DFT results

crystal  symmetry  theory  remark  E_f [eV atom⁻¹]
cesium potassium manganese fluoride (CsKMnF4)  I4mm  r2SCAN+U  -  -2.99
Ni7Zn  Fm-3m  TM  -  -0.07
ScCo2Pb  Fm-3m  PET-OMat-S (machine-learned potential)  -  -0.11
Ca3Au3Zn intermetallic  C2/m  r²SCAN  -  -0.75
TaMoIr2  Pmmm  MACE-MPA-0 (machine-learned potential)  -  -0.43
tantalum palladium nickel telluride (TaPdNiTe3)  P21/m  N12  doubtful: it includes the strain energy of another functional's geometry  -0.46
TiWCu intermetallic  P4/nmm  AM05  -  -0.12
Cs2RbBr3F6  C2/m  PET-MAD-S 1.6 (machine-learned potential)  -  -1.96
Hf2TaSn  Ama2  PET-OMat-S (machine-learned potential)  -  -0.13
Ti2Nb4C3P3  C2/c  r²SCAN  -  -1.01
strontium iron plutonium oxide (SrFePuO5)  C2/c  r2SCAN+U  -  -2.75
MnPtGeO6  P-31c  r2SCAN+U  -  -1.38